[DFT-r2SCAN] LiYTl (P63/mmc, No. 194): conventional cell volume = 284.5 Å³, number of atoms in the cell = 12
[DFT-r2SCAN] ZrNb7 (R-3m, No. 166): cell volume (hexagonal axes, Z = 3) = 445.7 Å³
[PBE+U] Rb2V2Al2O7 (P1, No. 1): unit cell volume = 258.8 Å³, number of formula units Z = 1
[DFT-HSE06] CaLa2ZrO6 (R-3, No. 148): unit cell volume (hexagonal axes) = 447.8 Å³, number of formula units Z = 3, volume per atom = 14.93 Å³
[r2SCAN+rVV10] Li2Cu2SiS4 (Pnma, No. 62): unit-cell volume (36 atoms) = 603.0 Å³
[DFT-PBEsol] CaCu2GaGe (Imm2, No. 44): unit cell volume = 170.2 Å³, number of atoms in the cell = 10
[r2SCAN+rVV10] Rb2HgSnTe4 (I-42m, No. 121): unit cell volume = 573.1 Å³, number of atoms in the cell = 16
[DFT-PBE] Cs2EuMg2Te4 (Ima2): volume of the unit cell = 1541 Å³, number of atoms in the cell = 36
[SevenNet-0 (machine-learned potential)] C15 LaMg2 (Fd-3m): unit cell volume = 677.6 Å³, number of formula units Z = 8
[DFT-HSE06] K3B6O10Br (R3m, No. 160): unit cell volume (hexagonal axes, Z = 3) = 795.0 Å³, volume per atom = 13.25 Å³
[r2SCAN+rVV10] GeTeSe (F-43m): cell volume V (48 atoms) = 1214 Å³
[DFT-r2SCAN] SrInPaO5 (C2/c, No. 15): volume of the unit cell = 542.4 Å³, number of atoms in the cell = 32, volume per atom = 16.95 Å³
[DFT-PBEsol] Al3AsS3 (R3m, No. 160): unit-cell volume (hexagonal axes) = 398.9 Å³, number of formula units Z = 3
[DFT-PBEsol] Mo2Al3 (I4/mmm, No. 139): conventional cell volume (Z = 2) = 151.3 Å³
[DFT-r2SCAN] NaSi(CN2)N (Pca21, No. 29): cell volume V = 304.8 Å³, number of formula units Z = 4
[DFT (LDA)] HfSnS4 (P-3m1): unit cell volume (Z = 1) = 127.1 Å³